Calculated properties

When LaPdCuAu [R3m] is calculated with r2SCAN, the number of electrons in occupied 3d states per Cu atom is 9.8, the occupied Cu 3d band center relative to the Fermi level is -2.47 eV, the number of electrons in occupied 5d states per Au atom is 9.6 and the occupied Au 5d band center relative to the Fermi level is -5.01 eV.
We ran r2SCAN on the (211) surface of cubic BaTiO3 [Pm-3m] (remark: may be polar) and found that its surface formation energy is 2.2 J/m2.
We ran r2SCAN on AcClO [P4/nmm] (at 600 kelvin) and found that its a-axis lattice thermal conductivity of a single 100 nm grain is 2.9 W/(m K), its intragrain lattice thermal conductivity along b for a grain size of 100 nm is 2.9 W/(m K) and its lattice contribution to the thermal conductivity along c within one grain of size 100 nm is 0.88 W/(m K).
We ran r2SCAN on C6Cs2FeKN6 [P2_1/c] and found that its bulk modulus B0 is 17 GPa.
We ran r²SCAN+U on FeO8V3 [Cm] and found that its vibrational Helmholtz energy A_vib at 50 K is 73 meV per atom, its vibrational Helmholtz energy A_vib at 100 K is 73 meV per atom, its vibrational Helmholtz energy A_vib at 200 K is 66 meV per atom, its vibrational Helmholtz energy A_vib at 298 K is 52 meV per atom, its vibrational Helmholtz energy A_vib at 600 K is -25 meV per atom and its vibrational Helmholtz energy A_vib at 1000 K is -182 meV per atom.
When a silver antisite on the magnesium site (Ag_Mg) in Ag2GeMgO4 [I-4] (at the chemical potentials of the host's decomposition phases) is calculated with r²SCAN with HSE06 band edges, the ΔEf(q = -1) with the Fermi energy at the VBM is 2.33 eV.
When RuAl(111) (Pm-3m) deposited on Na3As(0001) (P6_3/mmc) is calculated with r²SCAN+rVV10, the shortest interatomic distance across the interface is 2.37 Å and the interfacial dipole is 3.00 eV.
We ran r2SCAN on CaMg3O4 [Pmmm] and found that its frequency of the lowest Γ-point optical mode (negative values denote imaginary frequencies) is 138.7 cm^-1, its average lattice thermal conductivity at 300 K is 10.20 W/(m K) and its isotopically pure lattice thermal conductivity κ_pure at 300 K, averaged over x, y and z is 10.31 W/(m K).
When Mg2Rh3Sb [Cmmm] is calculated with r2SCAN, the number of electrons in occupied 4d states per Rh atom is 8.7, the occupied Rh 4d band center relative to the Fermi level is -2.74 eV, the number of electrons in occupied 5s states per Sb atom is 1.5, the occupied Sb 5s band center relative to the Fermi level is -11.23 eV, the number of electrons in occupied 5p states per Sb atom is 3.4 and the occupied Sb 5p band center relative to the Fermi level is -5.27 eV.
We ran r²SCAN+rVV10 on C7H8O [P2_1] and found that its Pugh ratio (K/G) is 1.83, its longitudinal speed of sound is 3.86 km/s, its transverse sound velocity is 2.17 km/s, its average sound velocity is 2.42 km/s, its θD is 348 K and its minimum lattice thermal conductivity is 1.1 W/(m K).
When CuSe5Sr2Ti [Cmc2_1] is calculated with r2SCAN, the minimum copper–selenium bond distance d_min is 2.36 Å, the minimum titanium–selenium bond distance d_min is 2.57 Å and the minimum strontium–selenium bond distance d_min is 3.04 Å.
When a neutral lanthanum-site vacancy (V_La) in AgAs4Cu3La2 [P-4m2] (30-atom supercell) is calculated with r2SCAN, the density of states within about 0.4 eV of the Fermi energy is 0.270 states/eV per atom.
We ran r²SCAN+rVV10 on AgKSe2TeZr [P2_1/m] and found that its volume is 27 A^3/atom.
When Ir2PdRh3 [P4/mmm] is calculated with r2SCAN, the unscreened Drude plasma energy is 7.39 eV, the unscreened plasma energy (minimum over polarisation directions) is 6.38 eV, the plasmonic quality factor −ε1/ε2 at 633 nm is 0.98, the fraction of incident sunlight absorbed by an opaque specimen is 18 %, the daylight transmittance of a 10 nm film is 10 % and the hyperbolic window width is 0.00 eV.
We ran HSE06 on CoGa4Ge4Ni3 [I-42m] (-2.4% uniaxial strain parallel to [110]) and found that its density of states within about 0.4 eV of the Fermi energy is 0.306 states/eV per atom, its energy difference ΔE with respect to the unstrained lattice is 4.190 meV per atom and its uniaxial stress (tension positive) is -4.039 GPa.
When In2N4ScY [I-4m2] is calculated with PBEsol, the calculated band gap Eg is 1.2 eV.